First-principles data

r²SCAN predicts that ZrMn2Ga5 [I4/mmm] has an electrons per atom (filled shells, Zr 4d) of 3.4, a band centre from the Fermi level (filled shells, Zr 4d) of -2.64 eV, an electrons per atom (filled shells, Mn 3d) of 5.8, a band centre from the Fermi level (filled shells, Mn 3d) of -2.61 eV, an electrons per atom (filled shells, Ga 4s) of 1.1 and a band centre from the Fermi level (filled shells, Ga 4s) of -7.03 eV. r²SCAN gives Sr6Ag2N [P21/c] an electrons per atom (filled shells, Ag 4d) of 9.9, a band centre from the Fermi level (filled shells, Ag 4d) of -4.96 eV, an electrons per atom (filled shells, N 2p) of 4.9 and a band centre from the Fermi level (filled shells, N 2p) of -2.27 eV. r²SCAN gives LaNi$_6$Y$_2$ [#191] an electrons per atom (filled shells, Ni 3d) of 8.9 and a band centre from the Fermi level (filled shells, Ni 3d) of -2.07 eV. r²SCAN gives K2CuFe(CN)6 [C2/m] an electrons per atom (filled shells, C 2p) of 2.5, a band centre from the valence band top (filled shells, C 2p) of -3.97 eV, an electrons per atom (filled shells, N 2p) of 3.8 and a band centre from the valence band top (filled shells, N 2p) of -3.77 eV. r²SCAN predicts that AlIn$_2$Ti$_3$ [#123] has an electrons per atom (filled shells, Ti 3d) of 2.9, a band centre from the Fermi level (filled shells, Ti 3d) of -1.47 eV, an electrons per atom (filled shells, In 5s) of 1.1, a band centre from the Fermi level (filled shells, In 5s) of -6.48 eV, an electrons per atom (filled shells, In 5p) of 2.5 and a band centre from the Fermi level (filled shells, In 5p) of -3.34 eV. r²SCAN predicts that Ni$_2$ScZn$_{10}$ [#63] has an electrons per atom (filled shells, Sc 3d) of 2.3, a band centre from the Fermi level (filled shells, Sc 3d) of -1.75 eV, an electrons per atom (filled shells, Ni 3d) of 9.1, a band centre from the Fermi level (filled shells, Ni 3d) of -1.88 eV, an electrons per atom (filled shells, Zn 3d) of 10 and a band centre from the Fermi level (filled shells, Zn 3d) of -7.65 eV. r²SCAN predicts that AcAu$_3$O$_{12}$Sc$_4$ [#204] has an electrons per atom (filled shells, Ac 5f) of 0.4, a band centre from the valence band top (filled shells, Ac 5f) of -2.53 eV, an electrons per atom (filled shells, O 2p) of 4.9 and a band centre from the valence band top (filled shells, O 2p) of -2.47 eV. r²SCAN gives CoPt$_{12}$Sn$_3$ [#123] an electrons per atom (filled shells, Co 3d) of 7.5, a band centre from the Fermi level (filled shells, Co 3d) of -3.11 eV, an electrons per atom (filled shells, Pt 5d) of 9.0, a band centre from the Fermi level (filled shells, Pt 5d) of -3.45 eV, an electrons per atom (filled shells, Sn 5s) of 1.4 and a band centre from the Fermi level (filled shells, Sn 5s) of -8.18 eV. r²SCAN gives SnTaZr [#129] an electrons per atom (filled shells, Sn 5p) of 3.0 and a band centre from the Fermi level (filled shells, Sn 5p) of -3.05 eV. r2SCAN+U predicts that BaMoO$_8$P$_2$ [#147] has an electrons per atom (filled shells, Ba 5p) of 6.0, a band centre from the valence band top (filled shells, Ba 5p) of -11.35 eV, an electrons per atom (filled shells, Mo 4d) of 3.7, a band centre from the valence band top (filled shells, Mo 4d) of -3.82 eV, an electrons per atom (filled shells, P 3p) of 1.0 and a band centre from the valence band top (filled shells, P 3p) of -6.05 eV. r²SCAN gives glaserite-type LuO$_8$P$_2$Rb$_3$ an electrons per atom (filled shells, P 3p) of 1.1, a band centre from the valence band top (filled shells, P 3p) of -4.74 eV, an electrons per atom (filled shells, O 2p) of 5.1 and a band centre from the valence band top (filled shells, O 2p) of -2.44 eV. r²SCAN predicts that Y4GeO8 [Pnma] has an electrons per atom (filled shells, Y 4d) of 1.2, a band centre from the valence band top (filled shells, Y 4d) of -2.45 eV, an electrons per atom (filled shells, Ge 4s) of 0.5, a band centre from the valence band top (filled shells, Ge 4s) of -7.19 eV, an electrons per atom (filled shells, Ge 4p) of 1.0 and a band centre from the valence band top (filled shells, Ge 4p) of -4.39 eV. r2SCAN+rVV10 gives Cs$_3$I$_6$Rh [#12] an electrons per atom (filled shells, Cs 5p) of 6.0, a band centre from the valence band top (filled shells, Cs 5p) of -7.59 eV, an electrons per atom (filled shells, Rh 4d) of 8.2, a band centre from the valence band top (filled shells, Rh 4d) of -1.74 eV, an electrons per atom (filled shells, I 5p) of 5.4 and a band centre from the valence band top (filled shells, I 5p) of -1.32 eV. r²SCAN gives AuGaSc$_2$ [#123] an electrons per atom (filled shells, Sc 3d) of 1.9, a band centre from the Fermi level (filled shells, Sc 3d) of -2.23 eV, an electrons per atom (filled shells, Au 5d) of 9.6, a band centre from the Fermi level (filled shells, Au 5d) of -5.23 eV, an electrons per atom (filled shells, Ga 4s) of 1.3 and a band centre from the Fermi level (filled shells, Ga 4s) of -6.60 eV. r²SCAN gives Co$_2$Ge$_4$Sm$_3$ [#12] an electrons per atom (filled shells, Ge 4p) of 2.9 and a band centre from the Fermi level (filled shells, Ge 4p) of -2.83 eV. r2SCAN+rVV10 predicts that Ba$_3$GeO [#74] has an electrons per atom (filled shells, Ba 5p) of 5.9, a band centre from the valence band top (filled shells, Ba 5p) of -13.98 eV, an electrons per atom (filled shells, Ge 4s) of 1.7, a band centre from the valence band top (filled shells, Ge 4s) of -7.17 eV, an electrons per atom (filled shells, Ge 4p) of 4.2 and a band centre from the valence band top (filled shells, Ge 4p) of -1.02 eV. r²SCAN gives AcAg$_2$BS$_4$ [#23] an electrons per atom (filled shells, S 3p) of 4.6 and a band centre from the valence band top (filled shells, S 3p) of -4.16 eV. r²SCAN gives CaMgSc [#129] an electrons per atom (filled shells, Sc 3d) of 2.0 and a band centre from the Fermi level (filled shells, Sc 3d) of -0.90 eV. r2SCAN+rVV10 gives C12H12Br2N8 [C2/c] an electrons per atom (filled shells, Br 4p) of 5.1 and a band centre from the valence band top (filled shells, Br 4p) of -1.77 eV. r²SCAN gives C$_3$Ge$_3$Ti$_4$W$_2$ [#15] an electrons per atom (filled shells, Ge 4p) of 2.9, a band centre from the Fermi level (filled shells, Ge 4p) of -3.65 eV, an electrons per atom (filled shells, C 2p) of 3.3 and a band centre from the Fermi level (filled shells, C 2p) of -4.69 eV. r²SCAN predicts that PPd$_3$Y$_2$ [#69] has an electrons per atom (filled shells, Y 4d) of 1.9, a band centre from the Fermi level (filled shells, Y 4d) of -2.67 eV, an electrons per atom (filled shells, Pd 4d) of 9.3, a band centre from the Fermi level (filled shells, Pd 4d) of -3.28 eV, an electrons per atom (filled shells, P 3p) of 3.8 and a band centre from the Fermi level (filled shells, P 3p) of -3.71 eV. r²SCAN gives La$_4$Pb$_3$ [#220] an electrons per atom (filled shells, La 5d) of 2.0, a band centre from the Fermi level (filled shells, La 5d) of -1.72 eV, an electrons per atom (filled shells, La 4f) of 0.1, a band centre from the Fermi level (filled shells, La 4f) of -1.12 eV, an electrons per atom (filled shells, Pb 6s) of 1.5 and a band centre from the Fermi level (filled shells, Pb 6s) of -8.34 eV. r²SCAN predicts that CoSiV [#11] has an electrons per atom (filled shells, V 3d) of 4.0, an electrons per atom (filled shells, Co 3d) of 8.0, a band centre from the Fermi level (filled shells, Co 3d) of -2.14 eV, an electrons per atom (filled shells, Si 3p) of 3.1 and a band centre from the Fermi level (filled shells, Si 3p) of -4.00 eV. r²SCAN predicts that Au$_2$La$_2$Zn$_3$ [#12] has an electrons per atom (filled shells, La 5d) of 2.6, a band centre from the Fermi level (filled shells, La 5d) of -2.29 eV, an electrons per atom (filled shells, La 4f) of 0.2, a band centre from the Fermi level (filled shells, La 4f) of -2.02 eV, an electrons per atom (filled shells, Au 5d) of 9.6 and a band centre from the Fermi level (filled shells, Au 5d) of -4.95 eV. r²SCAN predicts that Al$_7$AuSr$_2$ [#99] has an electrons per atom (filled shells, Au 5d) of 9.6, a band centre from the Fermi level (filled shells, Au 5d) of -5.44 eV, an electrons per atom (filled shells, Al 3p) of 2.4 and a band centre from the Fermi level (filled shells, Al 3p) of -2.98 eV. r²SCAN predicts that AuMg$_4$Pt$_2$ [#166] has an electrons per atom (filled shells, Pt 5d) of 9.5, a band centre from the Fermi level (filled shells, Pt 5d) of -3.14 eV, an electrons per atom (filled shells, Au 5d) of 9.8 and a band centre from the Fermi level (filled shells, Au 5d) of -5.15 eV. r²SCAN predicts that AsTiY [#129] has an electrons per atom (filled shells, As 4p) of 3.9 and a band centre from the Fermi level (filled shells, As 4p) of -3.80 eV. r2SCAN+rVV10 gives Cl$_{11}$Gd$_6$Ir [#12] an electrons per atom (filled shells, Gd 5d) of 1.7, a band centre from the valence band top (filled shells, Gd 5d) of -3.72 eV, an electrons per atom (filled shells, Gd 4f) of 7.1, a band centre from the valence band top (filled shells, Gd 4f) of -6.19 eV, an electrons per atom (filled shells, Ir 5d) of 7.9 and a band centre from the valence band top (filled shells, Ir 5d) of -2.72 eV. r²SCAN gives In$_3$Sr$_4$Zn [#123] an electrons per atom (filled shells, Zn 3d) of 10, a band centre from the Fermi level (filled shells, Zn 3d) of -7.09 eV, an electrons per atom (filled shells, In 5s) of 1.6, a band centre from the Fermi level (filled shells, In 5s) of -5.14 eV, an electrons per atom (filled shells, In 5p) of 2.7 and a band centre from the Fermi level (filled shells, In 5p) of -1.18 eV. r²SCAN predicts that Rh$_2$Sn$_2$Ti [#59] has an electrons per atom (filled shells, Sn 5p) of 2.7 and a band centre from the Fermi level (filled shells, Sn 5p) of -3.71 eV. r²SCAN predicts that CuNNi$_4$ [#15] has an electrons per atom (filled shells, Ni 3d) of 8.8, a band centre from the Fermi level (filled shells, Ni 3d) of -2.02 eV, an electrons per atom (filled shells, Cu 3d) of 9.8, a band centre from the Fermi level (filled shells, Cu 3d) of -2.64 eV, an electrons per atom (filled shells, N 2p) of 4.2 and a band centre from the Fermi level (filled shells, N 2p) of -7.52 eV. r2SCAN+rVV10 predicts that Br$_2$CsRe$_3$S$_4$ [#14] has an electrons per atom (filled shells, Br 4p) of 5.5 and a band centre from the valence band top (filled shells, Br 4p) of -1.90 eV.